r2SCAN with HSE06 band edges gives a F_Te center in Cu2TiTe3 [C2/m, #12] (4i Wyckoff site with reduced coordinates (0.42, 0, 0.64)) (remark: further charges may be stable) a unpaired electrons (charge +1) of 0.00 and a unpaired electrons (charge 0) of 1. r2SCAN with HSE06 band edges gives an Al_Ti center in pre-perovskite lead(II) titanate [I4/m, #87] (remark: further charges may be stable) a unpaired electrons (charge 0) of 1 and a unpaired electrons (charge -1) of 0.00. r2SCAN predicts that pentamagnesium digallide (Mg5Ga2) [C2/c, #15] has a formation energy of -0.1 eV per atom. In experiments on Mg5Ga2 (Ibam), the formation enthalpy is -48.53 kJ/mol (derived from measured fusion and liquid mixing enthalpies, fusion and mixing calorimetry). r2SCAN predicts that TiNi2Cu [Pmmn] has a formation energy of -0.3 eV per atom.